According to HSE06, MoNi5 (P-1) has a cell volume V of 66.73 Å³ and a number of formula units Z of 1.
According to r2SCAN, CuPt (P6̄m2, No. 187) has a unit cell volume (Z = 1) of 27.32 Å³.
At the PET-OMat-S (machine-learned potential) level, Fe₂PrSiGe (Cmcm, No. 63) shows a unit cell volume of 330.5 Å³, a number of formula units Z of 4 and a volume per atom of 16.52 Å³.
According to PET-OMat-S (machine-learned potential), Mg6S5Te (P3m1) has a cell volume V (12 atoms) of 296.7 Å³.